Ba6Y2Ga4O15 in P2/c, (001) surface; r²SCAN; surface energy 1.0 J m⁻²
La6GaSb2 in P-62m, (10-10) surface, 14.7 Å film; r2SCAN+D3(BJ)-ATM+SOC (remark: doubtful: it includes the strain energy of another functional's geometry); surface energy 0.9 J m⁻²
Cs$_3$Al$_3$OSe$_4$S(010) surface in P$\bar{1}$; r²SCAN; surface energy 0.1 J m⁻²
HfTa$_2$Te$_6$(20$\bar{1}$) surface in C2/m; r2SCAN+D4; surface energy 0.1 J m⁻²
Ag(AsF$_6$)$_2$(100) surface in P$\bar{1}$, outermost layer F, subsurface 2 F; r2SCAN+rVV10; surface energy 0.2 J m⁻²
CaPdIn$_2$(001) surface in Cmcm, 7.7 Å thin film; r²SCAN; surface energy 1.1 J m⁻²
Gd$_4$Hf$_3$O$_{12}$(1$\bar{2}$0) surface in P$\bar{1}$, outermost layer O, subsurface O, O and O; r²SCAN; surface energy 1.1 J m⁻²
Rh$_2$TaGa(111) surface in Fm$\bar{3}$m; r²SCAN; surface energy 1.6 J m⁻²
Cd$_3$NiCr$_8$S$_{16}$(023) surface in Cc; r²SCAN (remark: may be polar); surface energy 0.8 J m⁻²
LaNi$_6$Ge$_4$(0001) surface in P$\bar{6}$m2, non-spin-polarized; r²SCAN; surface energy 1.4 J m⁻²
LaAuS$_2$(010) surface in C2/m, 11.5 Å thin film; r²SCAN; surface energy 0.5 J m⁻²
Ni$_5$Be$_6$(001) surface in Immm, non-spin-polarized; r²SCAN; surface energy 2.4 J m⁻²
SrCu$_2$Sn$_2$(40$\bar{1}$) surface in C2/m, outermost layer Cu, subsurface SrSn$_2$; r²SCAN; surface energy 0.6 J m⁻²
Pb$_3$Ru$_3$O$_{11}$(110) surface in Pn$\bar{3}$; r²SCAN; surface energy 0.8 J m⁻²
HfWSi(100) surface in Pnma, outermost layer Si, subsurface W; r²SCAN; surface energy 2.9 J m⁻²
RbNbCl$_6$(11$\bar{2}$0) surface in R$\bar{3}$m, 9.6 Å thin film; r²SCAN; surface energy 0.0 J m⁻²
KPb$_2$Br$_5$(112) surface in I4/mcm, outermost layer a half-occupied layer of Br, subsurface Br; r2SCAN+rVV10; surface energy 0.3 J m⁻²
spinel CdRh$_2$O$_4$(110) surface, outermost layer a half-occupied layer of Rh, subsurface O; r²SCAN; surface energy 2.0 J m⁻²
Co2PdNb4Se12 in C2/m, (100) surface, ending in Se (out of NbSe) over half a plane of Se, Nb, Co, half a plane of Se, NbSe (out of NbSe2) and Se; r2SCAN+rVV10; surface energy 0.4 J m⁻²
LuTeH in P-6m2, (11-20) surface, 5.8 Å film; SCAN+rVV10 (remark: doubtful: it includes the strain energy of another functional's geometry); surface energy 1.0 J m⁻²
Ba$_2$(SO$_5$)(SO$_3$) in Pm, (110) facet; r²SCAN; surface energy 0.3 J m⁻²
In$_3$GeO$_6$(0001) surface in R$\bar{3}$; r²SCAN; surface energy 0.6 J m⁻²
YAg$_8$(301) surface in I4/mmm; r²SCAN; surface energy 0.9 J m⁻²
FeCoAl$_2$(110) surface in Fm$\bar{3}$m, 10.0 Å thin film; MS1 (remark: doubtful: it includes the strain energy of another functional's geometry); surface energy 2.4 J m⁻²